orthorhombic triiron boride (Pnma), (010) surface, Fe termination above FeB / r²SCAN / mean of the two principal surface stresses (tension positive): 2.4 N/m
Cu2C3S3 (P-1), (100) surface, a half-occupied layer of Cu termination above S / r²SCAN / mean of the two principal surface stresses (tension positive): 0.4 N/m
MoRu6Al5 (Immm), (001) surface, Ru2Al2 termination above MoRu2Al / r²SCAN / mean of the two principal surface stresses (tension positive): 2.3 N/m
Ag2SnTeS2 (Imm2), (010) surface, Ag termination above S / r²SCAN+rVV10 / mean of the two principal surface stresses (tension positive): -0.4 N/m
CaGa2As2 (R-3m), (10-14) surface, Ga termination above CaAs2 / r²SCAN / mean of the two principal surface stresses (tension positive): 0.4 N/m
Y5Ge3C (P6_3/mcm), (10-10) surface, Ge termination above Y / r²SCAN / mean of the two principal surface stresses (tension positive): 0.3 N/m
tetragonal Heusler Rh2CoSb, (101) surface, a half-occupied layer of Sb termination above Rh / r²SCAN / mean of the two principal surface stresses (tension positive): 2.7 N/m
Co3Ga (Pmmn), (100) surface, Co3Ga termination above Co3Ga / r²SCAN / mean of the two principal surface stresses (tension positive): 3.0 N/m
Ge2SbTe4 (C2/m), (001) surface, Te termination above Ge / r²SCAN+rVV10 / mean of the two principal surface stresses (tension positive): 0.0 N/m
Heusler Ni2MnGe, (100) surface, a half-occupied layer of Ni termination above MnGe / r²SCAN / mean of the two principal surface stresses (tension positive): 1.1 N/m
Ca5Ga3 (I4/mcm), (101) surface, a half-occupied layer of Ca termination above Ca and Ga / r²SCAN / mean of the two principal surface stresses (tension positive): 0.5 N/m
Pr3Tl5 (Cmcm), (111) surface, Tl termination above Tl and Pr / r²SCAN / mean of the two principal surface stresses (tension positive): 0.8 N/m